Calculated properties

At the HSE06 level, monoclinic K₅SnP₃ in P2₁/c, #14 shows a theoretical minimum direct energy gap of 1.77 eV.
At the r²SCAN+rVV10 level, orthorhombic (H₃O)Cl·5H₂O in Pbcm, #57 shows a b-axis hole mass mh,b of 7.1 m₀ and an effective hole mass parallel to a of 8.7 m₀.
At the r2SCAN level, luzonite-type InGa3P4 in P-43m shows a maximum Pockels coefficient r_max of 1.84 pm/V, a max. electro-optic FOM (n³r) of 54.1 pm/V, a largest electro-optic n³r normalised to the permittivity along the field of 4.54 pm/V and a refractive index n of 3.087.
According to r2SCAN, hexagonal NiZn₂Ga in P6₃/mmc, #194 has an ε″ (interband, 3 eV) of 18 and an ε″ (interband, 5 eV) of 10.
At the r²SCAN+rVV10 level, monoclinic LaAgSnTe₃ in P2₁/m, #11 shows a principal EFG component Vzz at the Ag site of 1.98 ×10²¹ V/m², an electric field gradient asymmetry η at the silver nucleus of 0.27, a principal EFG component Vzz at the La site of -5.11 ×10²¹ V/m², an electric field gradient asymmetry η at the lanthanum nucleus of 0.58, a magnitude of CQ(La) of 25.4 MHz and a highest La NQR frequency of 5.26 MHz.
At the r2SCAN level, orthorhombic NpRu₂RhB₂ in Cmmm, #65 shows a local magnetic moment on Np of 3.49 μ_B and a local magnetic moment on Ru of -0.21 μ_B.
At the r2SCAN level, monoclinic SrNi₂Bi₂ in P2₁/m, #11 shows a partial DOS of Sr 4d states at EF per eV and Sr atom of 0.35, a partial DOS of Ni 3d states at EF per eV and Ni atom of 0.68, a partial DOS of Bi 6s states at EF per eV and Bi atom of 0.040 and a partial DOS of Bi 6p states at EF per eV and Bi atom of 0.42.
At the r2SCAN level, monoclinic Tl₃Sc₂SbS₆ in C2/m, #12 shows a bulk modulus of 53 GPa.